M-yttrium niobate, conduction electrons; r2SCAN with spin–orbit coupling; Seebeck coefficient (1e+18 cm⁻³ doping, 300 K) -667 μV/K; Seebeck coefficient (1e+19 cm⁻³ doping, 300 K) -469 μV/K; Seebeck coefficient (1e+20 cm⁻³ doping, 300 K) -276 μV/K; Seebeck coefficient (1e+21 cm⁻³ doping, 300 K) -118 μV/K
Bi₂Ag₂O₂SeS (space group P4mm, tetragonal), conduction electrons; HSE06 with spin–orbit coupling; Seebeck coefficient (1e+18 cm⁻³ doping, 300 K) -320 μV/K; Seebeck coefficient (1e+19 cm⁻³ doping, 300 K) -143 μV/K; Seebeck coefficient (1e+20 cm⁻³ doping, 300 K) -54 μV/K
BeHgS₂ (space group I4̄2d, tetragonal), free holes; HSE06 with spin–orbit coupling; Seebeck coefficient (1e+18 cm⁻³ doping, 300 K) 538 μV/K; Seebeck coefficient (1e+19 cm⁻³ doping, 300 K) 347 μV/K; Seebeck coefficient (1e+20 cm⁻³ doping, 300 K) 189 μV/K; Seebeck coefficient (1e+21 cm⁻³ doping, 300 K) 80 μV/K
magnesium titanium phosphate (space group R3̄, rhombohedral), conduction electrons; r2SCAN with spin–orbit coupling (remark: The electrons are so heavy that they may hop rather than move in bands, which the calculation assumes); Seebeck coefficient (1e+18 cm⁻³ doping, 300 K) -763 μV/K; Seebeck coefficient (1e+19 cm⁻³ doping, 300 K) -565 μV/K; Seebeck coefficient (1e+20 cm⁻³ doping, 300 K) -366 μV/K; Seebeck coefficient (1e+21 cm⁻³ doping, 300 K) -167 μV/K
CdHgTeSe (space group R3m, rhombohedral), free holes; r2SCAN with spin–orbit coupling (remark: The undoped crystal's own electrons and holes change the coefficient by 10 μV/K or more up to 10¹⁹ per cm³ at 300 K, up to 10¹⁹ at 600 K and up to 10²⁰ at 900 K, and the second set's often at heavier doping and lower temperature too. Those values, of which some even have their sign reversed, hang on the overlap, and on giving electrons and holes the same relaxation time. r2SCAN can close a real gap. HSE06 gives these bands a gap of 0.10 eV); Seebeck coefficient (1e+18 cm⁻³ doping, 300 K) 31 μV/K; Seebeck coefficient (1e+19 cm⁻³ doping, 300 K) 135 μV/K; Seebeck coefficient (1e+20 cm⁻³ doping, 300 K) 69 μV/K; Seebeck coefficient (1e+21 cm⁻³ doping, 300 K) 23 μV/K
downeyite (selenium dioxide), free holes; r2SCAN with spin–orbit coupling; Seebeck coefficient (1e+18 cm⁻³ doping, 300 K) 624 μV/K; Seebeck coefficient (1e+19 cm⁻³ doping, 300 K) 427 μV/K; Seebeck coefficient (1e+20 cm⁻³ doping, 300 K) 235 μV/K; Seebeck coefficient (1e+21 cm⁻³ doping, 300 K) 82 μV/K
CuYSrTe₂S (space group Cmcm, orthorhombic), conduction electrons; r2SCAN with spin–orbit coupling (remark: The undoped crystal's own electrons and holes change the coefficient by 10 μV/K or more up to 10¹⁸ per cm³ at 900 K, and the second set's often at heavier doping and lower temperature too. Those values hang on the gap, and on giving electrons and holes the same relaxation time. r2SCAN usually makes a gap too narrow. HSE06 gives these bands a gap of 1.04 eV); Seebeck coefficient (1e+18 cm⁻³ doping, 300 K) -404 μV/K; Seebeck coefficient (1e+19 cm⁻³ doping, 300 K) -213 μV/K; Seebeck coefficient (1e+20 cm⁻³ doping, 300 K) -69 μV/K
palladium dioxide (space group Pnnm, orthorhombic), conduction electrons; HSE06 with spin–orbit coupling; Seebeck coefficient (1e+18 cm⁻³ doping, 300 K) -607 μV/K; Seebeck coefficient (1e+19 cm⁻³ doping, 300 K) -412 μV/K; Seebeck coefficient (1e+20 cm⁻³ doping, 300 K) -243 μV/K; Seebeck coefficient (1e+21 cm⁻³ doping, 300 K) -110 μV/K